Computed values

NaF2H (#166) | r2SCAN+rVV10 | volume of the unit cell (hexagonal axes, Z = 3): 134.7 Å³
Li2PbTeO6 (#34) | r2SCAN+rVV10 | volume of the unit cell: 228.2 Å³ | number of atoms in the cell: 20 | volume per atom: 11.41 Å³
Co7Pd (#44) | DFT (PBEsol) | volume of the unit cell: 175.9 Å³ | number of formula units Z: 2
PdAg6 (#166) | EAM (force field) | volume of the unit cell (hexagonal axes, 21 atoms): 361.0 Å³